Simulation summary

## Cu3AgCo2 (P4/mmm), lattice fixed to that of Pt2AgCu3
PBEsol+DMFT results
Sommerfeld constant: 116.58 mJ/(mol K²)

## SnPd5 (R32)
PBEsol+DMFT results
Sommerfeld constant: 6.150 mJ/(mol K²)

## V2AsC (P63/mmc)
PBEsol+DMFT results
Sommerfeld constant: 8.368 mJ/(mol K²)
experiment: Sommerfeld coefficient 11.68 mJ/(mol K²) (MAX phase, low-temperature heat capacity)

## SnInNi3S2 (R-3m), biaxial ε∥ = -1.5%, (0001) plane
PBEsol+DMFT results
Sommerfeld constant: 7.126 mJ/(mol K²)